Calculated properties

compound  space group  method  energy per unit area required to peel a layer from the bulk [meV/Å²]
monoclinic TaTe2  C2/m  r2SCAN+rVV10  27.2